Calculated properties

crystal & symmetry & system & functional & remark & Sommerfeld coefficient γ [mJ/(mol K²)] & measured \\
\hline
Al₆NiCo₃ & #38 & - & PBEsol+DMFT & - & 24.38 & - \\
Hf4Fe3Co & Pmmm & - & PBEsol+DMFT & - & 23.064 & - \\
Pd₂SrAs₄ & #139 & - & PBEsol+DMFT & - & 4.326 & - \\
rock-salt VN & - & - & PBEsol+DMFT & - & 5.936 & Sommerfeld coefficient = 8.6 mJ/(mol K²) (B1, low-temperature specific heat) \\
BiFe₂Sr₂AsN & #8 & (1,1) superlattice & PBEsol+DMFT & not the ground state & 21.805 & - \\
PdMoTiTa & #99 & shear strain of +3% between the [100] and [001] directions & PBEsol+DMFT & - & 7.584 & - \\
PtRu₃GeSi₃ & #99 & - & PBEsol+DMFT & - & 8.088 & - \\
InMnNb₂ & #123 & (001) biaxial strain, ε = -1% & PBEsol+DMFT & - & 10.088 & - \\
NiZrSi & #139 & (100) face, t_film = 11.1 Å & PBEsol+DMFT & - & 5.712 & - \\
Co₄RuZr₅ & #123 & - & PBEsol+DMFT & - & 43.38 & - \\
ScRu2Sb2 & I4/mmm & - & PBEsol+DMFT & - & 7.365 & - \\
rock-salt TiC & #225 & - & PBEsol+DMFT & - & 0.670 & Sommerfeld coefficient = 0.51 mJ/(mol K²) (B1 (NaCl type)) \\
Al₂Au₂Co & #139 & lattice fixed to that of CoCu₂Al₂ & PBEsol+DMFT & - & 27.020 & - \\
Fe₂BaSi₂ & #139 & - & PBEsol+DMFT & - & 11.065 & - \\
GaCo₂V & #123 & 67% unlike-species pairs, P4/mmm ordering & PBEsol+DMFT & - & 26.644 & - \\
V2Pt & Fmmm & - & PBEsol+DMFT & - & 12.948 & - \\
Ag₃Ni₂Rh & #123 & lattice fixed to that of RhNi₂Zn₃ & PBEsol+DMFT & - & 38.850 & - \\
Al₂Co₂LaB & #123 & - & PBEsol+DMFT & - & 33.696 & - \\
Au₂Pd₆W & #12 & - & PBEsol+DMFT & - & 15.129 & - \\
Co₂ZrP₂ & #164 & - & PBEsol+DMFT & - & 13.770 & - \\
CuAl2-type FeGe₂ & - & -1.6% uniaxial strain parallel to [001] & PBEsol+DMFT & - & 32.79 & - \\
PdV₃ & #65 & - & PBEsol+DMFT & - & 13.216 & - \\
Co₂Ni₂Ru₃ & #166 & - & PBEsol+DMFT & - & 56.588 & - \\
PdPtFe₂Si₂ & #99 & - & PBEsol+DMFT & - & 97.38 & - \\